Compound	Symmetry	System	Theory	Median group speed of heat-carrying modes in the direction of poorest heat conduction [km/s]	Median phonon scattering time for heat-carrying modes in the direction of poorest heat conduction [ps]
monoclinic F6 Ga1 Ni1 Pd1	C2/c	at T = 600 K	r²SCAN+U	1.1	4.3